Calculated properties

- tetragonal MgCoPd₆ (#123): r²SCAN field gradient Vzz (Mg) 0.14 ×10²¹ V/m², field gradient's asymmetry (Mg) 0.00, quadrupole coupling size (Mg) 0.662 MHz, highest NQR line (Mg) 0.199 MHz, field gradient Vzz (Co) -2.74 ×10²¹ V/m², field gradient's asymmetry (Co) 0.00
- orthorhombic P₂O₃F₄ (#54): HSE06 calculated band gap 7.80 eV